First-principles data

| formula | space group | functional | result |
|---|---|---|---|
| WC-type vanadium nitride | P-6m2, hexagonal | GFN1-xTB (tight binding) | volume of the conventional unit cell 15.61 Å³; number of atoms in the cell 2; volume per atom 7.804 Å³ |
| MnRu4 | R-3m, rhombohedral | PBEsol | volume of the conventional unit cell (hexagonal axes) 193.0 Å³; number of atoms in the cell 15; volume per atom 12.86 Å³ |
| Cu2TiO4 | Imma, orthorhombic | r2SCAN | volume of the conventional unit cell (28 atoms) 293.4 Å³ |
| HfTa2Ge2 | P4/mbm, tetragonal | PET-MAD-S 1.6 (machine-learned potential) | volume of the conventional unit cell 170.7 Å³; number of formula units Z 2; volume per atom 17.07 Å³ |
| Sr2LuInTe4 | P2/m, monoclinic | r2SCAN | volume of the conventional unit cell 279.6 Å³; number of atoms in the cell 8 |
| Ru3ZnAl4 | Pmmm, orthorhombic | r2SCAN | volume of the conventional unit cell 107.7 Å³; number of atoms in the cell 8 |
| Si3GeO8 | C2 | PBE | volume of the conventional unit cell 366.7 Å³; number of formula units Z 2; volume per atom 15.28 Å³ |
| Tl2PtI5 | Fmmm | r2SCAN+rVV10 | volume of the conventional unit cell 1254 Å³; number of formula units Z 4 |
| MgCd2Zn2O5 | C222_1, orthorhombic | r2SCAN | volume of the conventional unit cell 540.5 Å³; number of formula units Z 4; volume per atom 13.51 Å³ |
| BaSrTi2O6 (BST50) | Fm-3m, cubic | CHGNet 0.3.0 (machine-learned potential) | volume of the conventional unit cell 508.1 Å³; number of atoms in the cell 40; volume per atom 12.70 Å³ |
| Nb2NiAl3 | R-3m, rhombohedral | r2SCAN | volume of the conventional unit cell (hexagonal axes, 18 atoms) 266.3 Å³ |
| Ga2Ge2O7 | C2/m | r2SCAN+D3(BJ) | volume of the conventional unit cell 245.5 Å³; number of formula units Z 2 |
| InAg3 | Pmmm, orthorhombic | SevenNet-0 (machine-learned potential) | volume of the conventional unit cell (4 atoms) 77.03 Å³; volume per atom 19.26 Å³ |
| Co3Ni4Cu | P2/m, monoclinic | EAM (force field) | volume of the conventional unit cell 88.77 Å³; number of atoms in the cell 8 |
| PtAg7 | Fm-3m, cubic | r2SCAN | volume of the conventional unit cell 541.6 Å³; number of atoms in the cell 32 |
| Ca2Ag2MnNi7 | Pm, monoclinic | PBEsol | volume of the conventional unit cell 165.7 Å³; number of formula units Z 1; volume per atom 13.81 Å³ |
| tetragonal BiOBr | P4/nmm | vdW-DF2 | volume of the conventional unit cell (Z = 2) 142.7 Å³ |
| Sn2S3 (tin sesquisulfide) | C2/m, monoclinic | r2SCAN+rVV10 | volume of the conventional unit cell (10 atoms) 230.8 Å³ |
| SnLa2TiO6 | R-3, rhombohedral | PBEsol | volume of the conventional unit cell (hexagonal axes) 425.8 Å³; number of atoms in the cell 30; volume per atom 14.19 Å³ |
| K4HfZrF12 | C2 | PBE | volume of the conventional unit cell 546.9 Å³; number of formula units Z 2 |
| Bi2O2Te (bismuth oxytelluride) | R-3m, rhombohedral | PBE+D3(BJ) | volume of the conventional unit cell (hexagonal axes) 323.0 Å³; number of atoms in the cell 15 |
| Mn4CoNi3 | Fmm2, orthorhombic | MEAM (force field) | volume of the conventional unit cell (Z = 4) 373.4 Å³ |
| Ti3Os2Cd2 | I4/mmm | r2SCAN | volume of the conventional unit cell (Z = 2) 234.4 Å³; volume per atom 16.74 Å³ |
| Al3C2 | P-3, trigonal | r2SCAN | volume of the conventional unit cell 725.4 Å³; number of atoms in the cell 60 |
| ZrCu4Zn | F-43m | r2SCAN | volume of the conventional unit cell 325.4 Å³; number of atoms in the cell 24 |
| V3IrPt2 | C2/m, monoclinic | HSE06 | volume of the conventional unit cell 164.2 Å³; number of atoms in the cell 12; volume per atom 13.68 Å³ |
| PtAl3 | Pnma | MACE-MPA-0 (machine-learned potential) | volume of the conventional unit cell (Z = 4) 263.6 Å³ |
| RbH2PO3 (rubidium dihydrogen phosphite) | P1, triclinic | HSE06 | volume of the conventional unit cell (7 atoms) 107.5 Å³ |
| NbSn3SSe7 | P3m1, trigonal | r2SCAN+D3(BJ)-ATM | volume of the conventional unit cell (12 atoms) 300.1 Å³ |
| Sr3Cd4Si2 | C2/m, monoclinic | PBEsol | volume of the conventional unit cell (Z = 2) 475.1 Å³ |
| CsCaAs | P4/nmm, tetragonal | r2SCAN | volume of the conventional unit cell (Z = 2) 223.3 Å³ |
| cubic BAs | F-43m | PET-OMat-S (machine-learned potential) | volume of the conventional unit cell (Z = 4) 111.8 Å³ |